{"compound": "Ba2MnAs2", "space_group": "Ibam, no. 72", "method": "r2SCAN+SOC", "anisotropy constant K [MJ/m³]": 0.014, "magnetic anisotropy energy (MAE) [meV per magnetic atom]": 0.014}
{"compound": "FePt5", "space_group": "Amm2, no. 38", "method": "r2SCAN+SOC", "anisotropy constant K [MJ/m³]": 3.91, "magnetic anisotropy energy (MAE) [meV per magnetic atom]": 2.2, "anisotropy field [T]": 15, "magnetic hardness parameter": 3.27, "theoretical (BH)_max [kJ/m³]": 91, "magnetization due to electron spin [T]": 0.68}
{"compound": "V3PtC", "space_group": "Pm-3m, no. 221", "method": "r2SCAN+SOC", "anisotropy constant K [MJ/m³]": 0.99, "magnetic anisotropy energy (MAE) [meV per magnetic atom]": 0.13}
{"compound": "Fe2Pd8Sn", "space_group": "C2/m, no. 12", "method": "r2SCAN+SOC", "anisotropy constant K [MJ/m³]": 0.49, "magnetic anisotropy energy (MAE) [meV per magnetic atom]": 0.25, "anisotropy field [T]": 2.1, "magnetic hardness parameter": 1.34, "theoretical (BH)_max [kJ/m³]": 68, "magnetization due to electron spin [T]": 0.58}
{"compound": "Zr6MnSb2", "space_group": "P-62m, no. 189", "method": "r2SCAN+SOC", "anisotropy constant K [MJ/m³]": 0.24, "magnetic anisotropy energy (MAE) [meV per magnetic atom]": 0.29}
{"compound": "RbFeCl4", "space_group": "Pnma, no. 62", "method": "r2SCAN+SOC", "anisotropy constant K [MJ/m³]": 0.025}
{"compound": "CrGaAl", "space_group": "P4_2/mmc, no. 131", "method": "r2SCAN+SOC", "anisotropy constant K [MJ/m³]": -0.24, "magnetic anisotropy energy (MAE) [meV per magnetic atom]": -0.079}
{"compound": "CoPt5Sb", "space_group": "P4/mmm, no. 123", "method": "r2SCAN+SOC", "anisotropy constant K [MJ/m³]": 0.94, "magnetic anisotropy energy (MAE) [meV per magnetic atom]": 0.68}
{"compound": "Fe2Ge3", "space_group": "Pcca, no. 54", "method": "r2SCAN+SOC", "anisotropy constant K [MJ/m³]": 0.091, "magnetic anisotropy energy (MAE) [meV per magnetic atom]": 0.020}
{"compound": "Ti2CoNiPt2Zn2", "space_group": "P-4m2, no. 115", "method": "r2SCAN+SOC", "anisotropy constant K [MJ/m³]": -0.19, "magnetic anisotropy energy (MAE) [meV per magnetic atom]": -0.13}
{"compound": "MgIrF6", "space_group": "P312, no. 149", "method": "r2SCAN+SOC", "anisotropy constant K [MJ/m³]": -21.4, "magnetic anisotropy energy (MAE) [meV per magnetic atom]": -13}
{"compound": "ZrCo2Ge2", "space_group": "I4/mmm", "method": "r2SCAN+SOC", "anisotropy constant K [MJ/m³]": 0.031, "magnetic anisotropy energy (MAE) [meV per magnetic atom]": 0.0070}
{"compound": "La2FeC4", "space_group": "Ibam, no. 72", "method": "r2SCAN+SOC", "anisotropy constant K [MJ/m³]": 0.62, "magnetic anisotropy energy (MAE) [meV per magnetic atom]": 0.42}
{"compound": "VMoPt2", "space_group": "P4/mmm, no. 123", "method": "r2SCAN+SOC", "anisotropy constant K [MJ/m³]": -2.87, "magnetic anisotropy energy (MAE) [meV per magnetic atom]": -0.53, "magnetization due to electron spin [T]": 0.08}
{"compound": "MnIn3O6", "space_group": "R-3, no. 148", "method": "r2SCAN+SOC", "anisotropy constant K [MJ/m³]": -0.024, "magnetic anisotropy energy (MAE) [meV per magnetic atom]": -0.019, "magnetization due to electron spin [T]": 0.37}
{"compound": "MnBr2", "space_group": "P-3m1, no. 164", "method": "r2SCAN+SOC", "anisotropy constant K [MJ/m³]": -0.30, "magnetic anisotropy energy (MAE) [meV per magnetic atom]": -0.15}
{"compound": "RhPt2Au", "space_group": "R-3m, no. 166", "method": "r2SCAN+SOC", "anisotropy constant K [MJ/m³]": 8.49, "magnetic anisotropy energy (MAE) [meV per magnetic atom]": 3.3, "anisotropy field [T]": 59, "magnetic hardness parameter": 9.05, "theoretical (BH)_max [kJ/m³]": 26, "magnetization due to electron spin [T]": 0.36}
{"compound": "TiMn2GaC2", "space_group": "P6_3/mmc, no. 194", "method": "r2SCAN+SOC", "anisotropy constant K [MJ/m³]": -0.086, "magnetic anisotropy energy (MAE) [meV per magnetic atom]": -0.018}
{"compound": "NiPd4Ag2", "space_group": "Cmmm, no. 65", "method": "r2SCAN+SOC", "anisotropy constant K [MJ/m³]": 0.028, "magnetic anisotropy energy (MAE) [meV per magnetic atom]": 0.019, "magnetization due to electron spin [T]": 0.19}
{"compound": "W2Co", "space_group": "I4/mcm, no. 140", "method": "r2SCAN+SOC", "anisotropy constant K [MJ/m³]": 1.39, "magnetic anisotropy energy (MAE) [meV per magnetic atom]": 0.36}
{"compound": "WCrRh6", "space_group": "P4/mmm, no. 123", "method": "r2SCAN+SOC", "anisotropy constant K [MJ/m³]": -0.45, "magnetic anisotropy energy (MAE) [meV per magnetic atom]": -0.31, "magnetization due to electron spin [T]": 0.24}
{"compound": "Y2FeAl8", "space_group": "P4/mmm, no. 123", "method": "r2SCAN+SOC", "anisotropy constant K [MJ/m³]": -0.13, "magnetic anisotropy energy (MAE) [meV per magnetic atom]": -0.17}
{"compound": "CrHfTiO6", "space_group": "P42nm", "method": "r2SCAN+SOC", "anisotropy constant K [MJ/m³]": 0.099, "magnetic anisotropy energy (MAE) [meV per magnetic atom]": 0.060, "anisotropy field [T]": 1.0, "magnetic hardness parameter": 1.47, "theoretical (BH)_max [kJ/m³]": 11, "magnetization due to electron spin [T]": 0.24}
{"compound": "FePt5Cu4", "space_group": "P4/mmm", "method": "r2SCAN+SOC", "anisotropy constant K [MJ/m³]": 2.18, "magnetic anisotropy energy (MAE) [meV per magnetic atom]": 1.8}